1. Ni3P (I-4), neutral Ni vacancy, site 8g at 0.03 0.13 0.23, Ni-rich: r²SCAN defect formation energy (no ionic relaxation) 0.82 eV, ΔM_net 0.0 μ_B
2. K2Mn2C12O12·2H2O (P2_1/c), Vac_K^0, potassium-rich environment: r²SCAN+rVV10 defect formation energy (no ionic relaxation) 4.31 eV
3. Sr2GeO4 (Pna21), neutral O vacancy, site 4a at 0.14 0.33 0.61, O-rich: r²SCAN defect formation energy (no ionic relaxation) 4.62 eV, ΔM_net 0.0 μ_B
4. Ir-Sn compound IrSn2 (Fm-3m), Vac_Sn^0, tin-rich environment: r²SCAN defect formation energy (no ionic relaxation) 2.27 eV, ΔM_net 0.0 μ_B
5. WMo3 (Fm-3m), neutral Mo vacancy, site 4b at 0.5 0.5 0.5, Mo-rich: r²SCAN defect formation energy (no ionic relaxation) 3.21 eV, ΔM_net 0.0 μ_B